DFT (r2SCAN) gives monoclinic KSrBP2O8 in Cc a unit cell volume of 710.8 Å³ and a number of atoms in the cell of 52.

r2SCAN+rVV10 gives trigonal PbB2O3F2 in P3 a unit cell volume (8 atoms) of 79.36 Å³ and a volume per atom of 9.920 Å³.

r2SCAN+rVV10 gives monoclinic BaSbO2(OH)3 in C2/m a cell volume V (Z = 4) of 437.6 Å³.

PET-OMat-S (machine-learned potential) gives orthorhombic ordered Mg0.25Zn0.25Cd0.5F2 in Immm a unit cell volume (24 atoms) of 333.8 Å³.

SevenNet-l3i5 (machine-learned potential) predicts that Mn2NiPd in P4/mmm (remark: doubtful: it relaxed to a cell whose proportions differ from the given one's by over 8%) has a unit cell volume (4 atoms) of 55.84 Å³.

r2SCAN+rVV10 gives rhombohedral Rb3VO3Se in R3c a unit-cell volume (hexagonal axes) of 1178 Å³, a number of formula units Z of 6 and a volume per atom of 24.54 Å³.

rev-vdW-DF2 predicts that Ta6NbPdSe in P4/nmm has a unit-cell volume of 321.7 Å³, a number of formula units Z of 2 and a volume per atom of 17.87 Å³.

hybrid DFT (HSE06) predicts that tetragonal MgNb2O6 in P42/mnm has a volume of the conventional unit cell (18 atoms) of 203.8 Å³ and a volume per atom of 11.32 Å³.